- B2S3 in Cc: r2SCAN electron effective mass at 10° from c* 0.55 m₀, b-axis electron effective mass 0.73 m₀, electron effective mass along a direction 10° from [100] 1.0 m₀
- TaPb2 in Fddd: vdW-DF-cx (remark: doubtful: it includes the strain energy of another functional's geometry) formation energy 0.33 eV atom⁻¹
- rhombohedral BiAlO3 in R3c, biaxially strained by +2.4% in the (11-20) plane: r2SCAN cell volume per atom 11.6 Å³/atom
- Sr3WO6 in P21/c, F on O's site, site 4e at 0.27 0.74 0.44, in the growth that favours it most: r2SCAN with HSE06 band edges (remark: further charges may be stable) formation energy with the Fermi level at midgap -0.61 eV
- Bi2GeSe5 in Pm: r2SCAN+rVV10 formation energy -0.34 eV atom⁻¹
- Ag3TiF8 in C222: r2SCAN mean Bader atomic volume of silver 19.8 Å^3, mean Bader atomic volume of titanium 6.5 Å^3, mean Bader atomic volume of fluorine 15.3 Å^3
- Sr2La3CoFe4O15 in R3m: r2SCAN+U net magnetic moment μ 0.00 μB/atom
- Y2Zn2In3 in Cmcm: r2SCAN unscreened plasma energy of the conduction electrons 3.06 eV, smallest principal value of unscreened ħω_p 2.31 eV, lowest plasmon energy 12.51 eV, percentage of solar radiation absorbed by an opaque slab 42 %, visible light transmittance of a 10 nm film 17 %, hyperbolic bandwidth 0.00 eV
- sodalite-type Li4Al3Si3O12Cl: r2SCAN (remark: signs depend on the cell's orientation) piezoelectric charge constant (d14) 4.5 pC/N
- Ge2Sc2S2Te3 in R3m: r2SCAN+rVV10 electron effective mass m* 0.74 m₀
- I3Cl in Cmc21: r2SCAN+rVV10 cell volume per atom 46.7 Å³/atom
- Ca6PuO8 in Fm-3m: r2SCAN electron effective mass m* 2.90 m₀
- Y2ThRu3 in P-3m1: r2SCAN Y-4d N(EF) per eV per Y atom 0.25, Th-6d N(EF) per eV per Th atom 0.27, Th-5f N(EF) per eV per Th atom 0.088, Ru-4d N(EF) per eV per Ru atom 0.54
- Mg4Pd5Au in P4/mmm: r2SCAN Pd-4d N(EF) per eV per Pd atom 0.16, Au-5d N(EF) per eV per Au atom 0.070
- Cs2LiRhI6 in P-3m1: r2SCAN+rVV10 in-plane (ab) electron effective mass 0.66 m₀, electron effective mass along [001] 14 m₀
- HfTa5Nb6 in Immm: r2SCAN principal component of the electric field gradient at the hafnium site -2.55 ×10²¹ V/m², asymmetry parameter of the electric field gradient at Hf 0.25, unsigned quadrupole coupling constant (QCC) of Hf 208 MHz, highest-frequency Hf NQR line 44.2 MHz
- amorphous Sb38Se62: r2SCAN+rVV10 (remark: a learned potential made the glass) material density 5.252 g/cm^3, bond length (mean) 2.650 Å, energy of formation ΔEf -0.176 eV atom⁻¹
- AgCuAl2Se4 in I-42m: GW (G0W0@HSE06) computed Eg^dir 1.968 eV
- Pd6SnSb in P4/mmm: r2SCAN mean Bader atomic volume of palladium 16.0 Å^3, mean Bader atomic volume of tin 15.6 Å^3, mean Bader atomic volume of antimony 17.3 Å^3
- Rh6Al2B in Fm-3m, Sn substitutional on Al, sublattice concentration 1/8: PBEsol (remark: doubtful) substitution energy 0.44 eV
- RbCuPuTeSe2 in P21/m: r2SCAN+rVV10 formation energy -1.23 eV atom⁻¹
- ordered TiGe0.5Si0.5 in Amm2: r2SCAN interband contribution to ε2 at 3 eV 12, interband contribution to ε2 at 5 eV 13
- GaBN2 in P3m1, biaxially strained by +2% in the (0001) plane: PBEsol electron effective mass m* 0.35 m₀
- YAu2 in I4/mmm: r2SCAN resistivity ρa at T = 300 K 12 micro-ohm cm, resistivity parallel to c at 300 K 9.1 micro-ohm cm